Computed values

Formula  Space group  Case  Functional  Remark  Result
V4CuSe8  F-43m, #216  -  r2SCAN  -  energy of formation -0.83 eV/atom
ZnNiTi2  P4mm, #99  -  r2SCAN  -  quadrupole coupling size (Zn) 4.88 MHz; highest NQR line (Zn) 1.46 MHz
Zr3GeSi  Cmmm, #65  (1 3 0) surface  r2SCAN  -  work function 3.21 eV
pyrochlore Ru2Tm2O7  -  -  HSE06  4f levels left out  theoretical band gap 1.56 eV